r2SCAN shifted to the HSE06 gap gives Ra2ScOsO6 [Fm-3m] a long-wavelength refractive index of 2.33, an ε_inf of 5.45, an optical constant n at 589 nm of 2.55, an absorption threshold for vertical transitions at α = 1 μm⁻¹ of 2.62 eV, a computed absorption threshold measured from the band-gap energy of 0.85 eV and an absorption threshold for vertical transitions at α = 10 μm⁻¹ of 2.71 eV.

r2SCAN+rVV10 with HSE06 band edges predicts that Sn-site In in SnGeTe2 [R3m] has an acceptor level (0/-1) above Ev of 0.01 eV and an acceptor level (0/-1) below Ec of 0.27 eV.

SCAN predicts that LaAgCdAs2 (lanthanum silver cadmium arsenide) [P3m1] (lattice parameters set to LaAgCdP2 values) has a computed Eg (direct) of 0.859 eV.

r2SCAN+rVV10 gives La4SiPS2 [P2/m] a wavelength of the reflectance dip of 600 nm and a reflectance R(λ_dip) of 26 %.

r²SCAN predicts that Cu2ZrRuO6 (copper zirconium ruthenium oxide) [P1] has an enthalpy of formation of -1.72 eV per atom.

r2SCAN shifted to the HSE06 gap gives Ba3CdTa2O9 (barium cadmium tantalum oxide) [P-3m1] a long-wavelength refractive index of 2.04, an ε_inf of 4.16, an optical constant n at 589 nm of 2.08, a birefringence Δn at long wavelengths of 0.015, a birefringence value (Δn) at λ = 589 nm of 0.017 and a νd of 37.

r²SCAN predicts that L12 Ag3In (remark: without LO-TO splitting) has a highest Γ-point phonon frequency of 148 cm-1.

r2SCAN+rVV10 predicts that two-layer AgBiP2S6 has an interfacial normal stiffness of 58.8 GPa/nm, a shear stiffness of 17.5 GPa/nm and a gap between the layers' outermost nuclei of 1.679 angstrom.

PET-MAD-S 1.6 (machine-learned potential) gives intermetallic AgCu9 [C2/m] a mean atomic volume of 12.1 Å^3/atom.

r²SCAN predicts that Y6GaP2Se3 [C2/m] has a plasma frequency ωp of 3.03 eV, an rms Fermi velocity ⟨v_F²⟩^(1/2) of 5.63 ×10⁵ m/s, a product of electrical resistivity ρ and carrier mean free path λ of 31.8 ×10⁻¹⁶ Ω m², a min. plasma freq. of 2.71 eV, a Drude plasma energy (maximum over directions) of 3.18 eV and a ρλ along the most favorable axis of 29.1 ×10⁻¹⁶ Ω m².

r2SCAN+rVV10 predicts that C19H12O2S [P-1] has an E_hull of 194 meV/atom, an atomization energy per atom of 5.46 eV per atom and a mass density of 1.55 g/cm^3.

r²SCAN gives intermetallic Sc2Co3Ru [R-3m] a plasma frequency ωp of 3.71 eV, an rms Fermi velocity ⟨v_F²⟩^(1/2) of 3.40 ×10⁵ m/s, a product of electrical resistivity ρ and carrier mean free path λ of 14.3 ×10⁻¹⁶ Ω m², a min. plasma freq. of 3.35 eV, a Drude plasma energy (maximum over directions) of 4.33 eV and a ρλ along the most favorable axis of 10.9 ×10⁻¹⁶ Ω m².

r2SCAN+U predicts that Ho2NiB4O10 [P21/c] (for T = 300 K) has a lattice component of thermal conductivity (κl) of 10 W/(m K), an isotopically pure κph of 11 W/(m K), a lattice thermal conductivity κL for 100 nm grains of 5.3 W/(m K), a lattice thermal diffusivity αL of 3.8 mm²/s, a CV/V of 2.73 MJ/(m³ K) and a heat-capacity-weighted anharmonic linewidth (% of frequency) of 0.97.

r²SCAN predicts that Ba2CaUO6 (barium calcium uranium oxide) [P21/c] has a Ba rms displacement from equilibrium along a, ⟨u_a²⟩^(1/2), at 298 K of 0.090 angstrom, a b-axis RMS displacement of Ba at 298 K of 0.100 angstrom, a 298 K rms displacement ⟨u_c²⟩^(1/2) of barium atoms of 0.094 angstrom, a Ca rms displacement from equilibrium along a, ⟨u_a²⟩^(1/2), at 298 K of 0.074 angstrom, a b-axis RMS displacement of Ca at 298 K of 0.074 angstrom and a 298 K rms displacement ⟨u_c²⟩^(1/2) of calcium atoms of 0.077 angstrom.

r²SCAN gives MgCr3VS8 (magnesium chromium vanadium sulfide) [R3m] a computed band gap of 0.68 eV.

HSE gives CaC2-type YC2 (remark: without LO-TO splitting) a highest Γ-point phonon frequency of 1720 cm-1.

LDA predicts that TaNbS4 [P-3m1] (4 + 4 superlattice) has a density of states N(E) averaged over approximately EF ± 0.4 eV of 0.684 states/eV per atom.

r2SCAN with HSE06 band edges gives a Mo self-interstitial in scheelite-type CaMoO4 [I41/a] (remark: further charges may be stable) an E_ZPL (electron capture, initial charge +3) of 2.83 eV, an E_rel (e⁻ capture at q = +3) of 0.94 eV, an average vibrational quantum for electron capture by a centre of charge +3 of 49 meV, a lower bound to the Huang-Rhys S factor for electron capture at a centre in charge state +3 of 19.2, a classical CC-diagram barrier to nonradiative electron trapping by a defect of charge +3 of 0.95 eV and a photoluminescence peak energy for radiative recombination of a conduction-band electron with the defect in charge state +3 of 1.89 eV.

MACE-MPA-0 (machine-learned potential) predicts that intermetallic Ti2MnTl [P4/mmm] has a frequency of the highest optical mode at Γ in the computed cell of 215.7 cm-1.

r2SCAN+rVV10 shifted to the HSE06 gap gives CuInGeSe4 [I-4] a computed absorption threshold measured from the band-gap energy of 0.03 eV, an absorption threshold for vertical transitions at α = 10 μm⁻¹ of 2.49 eV, a direct contribution to the absorption coefficient at 589 nm of 4.3 per μm and a maximum theoretical PV efficiency for a 0.5-micrometer-thick absorber (direct absorption only) of 26.6 %.

r²SCAN predicts that NaTi5Se8 (sodium titanium selenide) [C2/m] has a B/G of 1.71, a longitudinal sound velocity vL of 4.27 km/s, a transverse speed of sound of 2.45 km/s, an average elastic wave velocity vm of 2.72 km/s, a θD of 291 K and a minimum lattice contribution to the thermal conductivity of 0.66 W/(m K).

r2SCAN+rVV10 gives NbI3 (niobium iodide) [C2/m] a hole mass parallel to the c-axis of 0.32 m₀, a b-axis hole effective mass of 3.7 m₀ and an effective mass of holes in the a direction of 6.5 m₀.

r²SCAN gives NaPr2(SO4)2F3 [C2/c] an electric field gradient Vzz at Na of -0.39 ×10²¹ V/m², an EFG asymmetry (Na) of 0.69, an abs(CQ) for Na of 0.981 MHz, a max. NQR freq. (Na) of 0.528 MHz, an electric field gradient Vzz at S of -0.82 ×10²¹ V/m² and an EFG asymmetry (S) of 0.88.

HSE gives a F interstitial neighboring In-site Hf in InGaZnO4 (indium gallium zinc oxide) [P2/m] (chemically ordered alloy) (remark: Hf_In–F_i can rearrange into a lower defect) a spin magnetic moment in the 0 charge state of 0 Bohr magnetons.

r²SCAN gives intermetallic MgHfZrIn [P4/nmm] a computed E_gap with SO coupling of 0.00 eV.

r²SCAN gives intermetallic BaPd2Zn9 [I41/amd] an unscreened intraband plasma energy of 3.55 eV, a lowest principal unscreened plasma frequency of 3.47 eV, an energy of the lowest plasmon mode of 11.52 eV, a −Re(ε)/Im(ε) at a wavelength of 633 nm of 0.71, a solar absorptance of an opaque sample of 29 % and a luminous transmittance T_lum for a 10 nm thin film of 25 %.

r²SCAN gives intermetallic V3Cr3Ga2 [Pmm2] a mass density of 6.90 g/cm^3.

r²SCAN gives intermetallic Ba4Sr5 [P63/mcm] a Ba–Sr nearest-neighbor distance of 4.01 angstrom, a shortest Ba–Ba distance of 4.20 angstrom and a shortest Sr–Sr distance of 4.20 angstrom.

r2SCAN with HSE06 band edges predicts that a Ca vacancy in wollastonite (CaSiO3) [P-1] (2i, frac. coords. 0.03 0.25 0.01, growth conditions minimizing the defect's E_form) has an energy of formation for net charge +2 with the electron chemical potential at the VBM of 2.56 eV, an energy of formation for net charge +1 with the electron chemical potential at the VBM of 3.30 eV, an energy of formation for net charge -1 with the electron chemical potential at the VBM of 5.41 eV and an energy of formation for net charge -2 with the electron chemical potential at the VBM of 8.08 eV.

r²SCAN gives intermetallic V2Pd9Au [P4/mmm] a mean Bader basin volume V_Bader of V of 10.0 Å^3, a mean Bader basin volume V_Bader of Pd of 15.6 Å^3 and a mean Bader basin volume V_Bader of Au of 17.6 Å^3.

r2SCAN+U predicts that Ba3Cr2O7 (barium chromium oxide) [P-1] has a stiffness coefficient c44 of 46.0 GPa, a stiffness coefficient c55 of 47.4 GPa, a stiffness coefficient c66 of 97.5 GPa, a stiffness coefficient c14 of 1.0 GPa, a stiffness coefficient c15 of -2.9 GPa and a stiffness coefficient c16 of 11.4 GPa.

optB88-vdW gives Zr3PdPt2Zn3In3 [Imm2] (at 20 GPa) a computed band gap of 0.00 eV.